DFT results

1. SrZr$_{2}$SnS$_{6}$ [No. 11]: DFT (r2SCAN) total spin moment per formula unit 0.00 μB
2. AlB2-type TbB$_{2}$: DFT (PBEsol) (remark: other calculations of this phase find no net moment) net moment 6.26 μB/formula unit
3. CrZr$_{8}$Ge$_{7}$O$_{32}$ [No. 82]: hybrid DFT (HSE06) (remark: the magnetic order is undecided) net moment per formula unit 2.00 μB
4. Rb$_{6}$K$_{12}$Tm$_{6}$RhV$_{11}$O$_{48}$ [No. 157]: DFT (r2SCAN) (remark: 4f moments left out) magnetic moment 0.00 μB per formula unit